| formula | symmetry | case | method | remark | result | lab value |
|---|---|---|---|---|---|---|
| FeVSe2 | P-4m2 | - | r2SCAN+rVV10 | - | vibrational entropy (50 K) 14.8 J/(mol K); vibrational entropy (100 K) 44.0 J/(mol K); vibrational entropy (200 K) 94.8 J/(mol K); vibrational entropy (298 K) 130.0 J/(mol K); vibrational entropy (600 K) 197.2 J/(mol K); vibrational entropy (1000 K) 247.6 J/(mol K) | - |
| Ga2Cs4Se5 | #2 | - | r2SCAN+rVV10 | - | vibrational entropy (50 K) 124 J/(mol K); vibrational entropy (100 K) 255 J/(mol K); vibrational entropy (200 K) 421 J/(mol K); vibrational entropy (298 K) 526 J/(mol K); vibrational entropy (600 K) 714 J/(mol K); vibrational entropy (1000 K) 854 J/(mol K) | - |
| NiYGe | #194 | with the lattice vectors of LaNiGe | PBEsol+DMFT | - | electronic heat capacity coefficient γ 9.078 mJ/(mol K²) | - |
| Zn2PdBa8 | #12 | - | r2SCAN+rVV10 | - | energy above hull 63 meV/atom; cohesive energy 2.46 eV/atom; states at Fermi level 0.78 per eV per atom; unenhanced Sommerfeld coefficient 20.1 mJ/(mol K²); density 3.98 g/cm³ | - |
| Mo2Tm2O7 | #1 | - | r2SCAN+U, quasi-harmonic to first order, at constant pressure, with the electrons' part, if any | - | heat capacity at constant pressure at 300 K by r2SCAN+U 214 J/(mol K) | - |
| Cu2Co | #164 | ε_biax = +3% in the (0001) plane | PBEsol+DMFT | - | electronic heat capacity coefficient γ 33.09 mJ/(mol K²) | - |
| amorphous P12Ge11As9Se68 | - | - | r2SCAN+rVV10 | a learned potential made the glass | vibrational entropy at 300 K 4.79 k_B per atom; zero-point energy 29.9 meV/atom | - |
| CeCoGe3 | I4mm | - | r²SCAN | - | energy above hull 0.0 meV/atom; cohesive energy 4.61 eV/atom; states at Fermi level 0.43 per eV per atom; unenhanced Sommerfeld coefficient 5.10 mJ/(mol K²); density 7.66 g/cm³ | Sommerfeld coefficient 32 mJ/(mol K²) (BaNiSn3 type) |
| SnCsSe2S | #2 | - | r2SCAN+rVV10 | - | vibrational entropy (50 K) 43.5 J/(mol K); vibrational entropy (100 K) 95.5 J/(mol K); vibrational entropy (200 K) 166.5 J/(mol K); vibrational entropy (298 K) 213.0 J/(mol K); vibrational entropy (600 K) 298.0 J/(mol K); vibrational entropy (1000 K) 361.0 J/(mol K) | - |
| Bi8AuNi3 | #148 | - | r²SCAN | - | energy above hull 43 meV/atom; cohesive energy 2.93 eV/atom; states at Fermi level 0.42 per eV per atom; unenhanced Sommerfeld coefficient 12.0 mJ/(mol K²); density 11.57 g/cm³; formation energy with spin-orbit coupling 0.080 eV/atom | - |
| a-In18.2Hf9.5Zr8.7O63.6 | - | - | r2SCAN+rVV10 | a learned potential made the glass | vibrational entropy at 300 K 2.56 k_B per atom; zero-point energy 63.5 meV/atom | - |
| UIn2Te3 | #12 | - | r2SCAN+rVV10 | - | energy above hull 94 meV/atom; cohesive energy 3.72 eV/atom; states at Fermi level 0.43 per eV per atom; unenhanced Sommerfeld coefficient 6.06 mJ/(mol K²); density 6.93 g/cm³; formation energy with spin-orbit coupling -0.581 eV/atom | - |
| YHf3 | P63/mmc | - | r²SCAN | - | energy above hull 116 meV/atom; cohesive energy 5.69 eV/atom; states at Fermi level 0.73 per eV per atom; unenhanced Sommerfeld coefficient 6.88 mJ/(mol K²); density 10.62 g/cm³; formation energy with spin-orbit coupling 0.116 eV/atom | - |
| MgAg2 | I4/mmm | - | r²SCAN | - | energy above hull 15 meV/atom; cohesive energy 2.63 eV/atom; states at Fermi level 0.29 per eV per atom; unenhanced Sommerfeld coefficient 2.04 mJ/(mol K²); density 7.52 g/cm³ | - |
| Ag2NiIr2 | #166 | - | PBEsol+DMFT | - | electronic heat capacity coefficient γ 15.185 mJ/(mol K²) | - |
| ZrHfN2 | #166 | - | r²SCAN | - | energy above hull 50 meV/atom; cohesive energy 7.33 eV/atom; states at Fermi level 0.31 per eV per atom; unenhanced Sommerfeld coefficient 2.92 mJ/(mol K²); density 10.44 g/cm³; formation energy with spin-orbit coupling -1.917 eV/atom | - |
| InAuTi | #194 | - | r²SCAN | - | energy above hull 83 meV/atom; cohesive energy 3.81 eV/atom; states at Fermi level 0.43 per eV per atom; unenhanced Sommerfeld coefficient 3.06 mJ/(mol K²); density 10.76 g/cm³; formation energy with spin-orbit coupling -0.330 eV/atom | - |
| Ti2CoMg | F-43m | on the lattice of Mn2CoMg | PBEsol+DMFT | - | electronic heat capacity coefficient γ 24.704 mJ/(mol K²) | - |
| AuNi2Fe | #63 | - | PET-OMat, harmonic, at constant volume, on a structure that the potential relaxed and DFT didn't | - | harmonic heat capacity at 298 K by a learned potential 93.6 J/(mol K) | - |
| NiErC2 | #38 | - | PBEsol+DMFT | - | electronic heat capacity coefficient γ 2.964 mJ/(mol K²) | - |
| VAgRb2Se4 | #70 | - | r2SCAN+rVV10 | - | isochoric heat capacity (50 K) 98.4 J/(mol K); isochoric heat capacity (100 K) 148.0 J/(mol K); isochoric heat capacity (200 K) 180.0 J/(mol K); isochoric heat capacity (298 K) 189.6 J/(mol K); isochoric heat capacity (600 K) 196.8 J/(mol K); isochoric heat capacity (1000 K) 198.4 J/(mol K) | - |
| Ti5As2 | #26 | - | PET-OMat, harmonic, on a structure that the potential relaxed and DFT didn't | - | ratio of the lowest phonon gap's upper edge to its lower (1 if there is no gap) by a learned potential 1.03; zero-point energy by a learned potential 39.1 meV per atom; vibrational entropy at 298 K by a learned potential 189.0 J/(mol K) | - |
| CoY2 | #12 | - | r²SCAN | - | energy above hull 26 meV/atom; cohesive energy 4.37 eV/atom; states at Fermi level 0.60 per eV per atom; unenhanced Sommerfeld coefficient 4.23 mJ/(mol K²); density 5.24 g/cm³ | - |
| In8Ca3 | #12 | - | r²SCAN | - | energy above hull 105 meV/atom; cohesive energy 2.69 eV/atom; states at Fermi level 0.44 per eV per atom; unenhanced Sommerfeld coefficient 11.4 mJ/(mol K²); density 5.76 g/cm³ | - |